First-principles data

Q: What does DFT-r2SCAN give for NiScEr [Pm, #6]?
A: The conventional cell volume (12 atoms) is 244.6 Å³.

Task: estimate the DFT-r2SCAN result for GaCuTi6 [I4/mmm, #139].
Answer: conventional cell volume 514.2 Å³ and number of formula units Z 4

Q: What does PBE+U give for Mo3Zn2O8 [P63mc, #186]?
A: The conventional cell volume (26 atoms) is 295.4 Å³.

Task: estimate the PET-MAD-S 1.6 (machine-learned potential) result for ordered RbCl0.5Br0.5 [P4/mmm, #123].
Answer: conventional cell volume (4 atoms) 132.0 Å³

Q: What does DFT-PBEsol give for ordered LaRuSi0.75Ge0.25 [I4mm, #107]?
A: The conventional cell volume (24 atoms) is 502.5 Å³ and the volume per atom is 20.94 Å³.

Q: What does DFT-r2SCAN give for HfBaAs2O8 [P-3, #147]?
A: The conventional cell volume is 185.4 Å³ and the number of formula units Z is 1.

Q: What does DFT-r2SCAN give for β-Ga2O3 [C2/m]?
A: The conventional cell volume is 210.0 Å³ and the number of atoms in the cell is 20.

Task: estimate the DFT-r2SCAN result for CuSr2F6 [I4/mmm, #139].
Answer: conventional cell volume 240.8 Å³ and number of formula units Z 2

Task: estimate the PET-OMat-S (machine-learned potential) result for BaPd2As2 [C2/m].
Answer: conventional cell volume 217.5 Å³, number of atoms in the cell 10 and volume per atom 21.75 Å³

Q: What does DFT-PBEsol give for Al3Pd2U [P6/mmm, #191] (remark: not the ground state)?
A: The conventional cell volume is 102.4 Å³, the number of atoms in the cell is 6 and the volume per atom is 17.06 Å³.

Q: What does MACE-MPA-0 (machine-learned potential) give for CaNi2Al2 [Fmmm]?
A: The conventional cell volume is 336.5 Å³ and the number of formula units Z is 4.

Q: What does DFT-r2SCAN give for Pb7S3Se4 [C2/m, #12]?
A: The conventional cell volume (28 atoms) is 790.8 Å³ and the volume per atom is 28.24 Å³.

Task: estimate the DFT-PBEsol result for AgThAsO [P4/nmm, #129].
Answer: conventional cell volume (8 atoms) 141.1 Å³

Q: What does PET-MAD-S 1.6 (machine-learned potential) give for Al2Mo3W3 [R32, #155]?
A: The conventional cell volume (hexagonal axes) is 367.9 Å³ and the number of formula units Z is 3.

Task: estimate the DFT-PBE result for TiSc2PbO6 [R32, #155].
Answer: conventional cell volume (hexagonal axes, Z = 3) 394.4 Å³

Task: estimate the DFT-r2SCAN result for ZnPd4Mn3 [I4/mmm, #139].
Answer: conventional cell volume (16 atoms) 232.8 Å³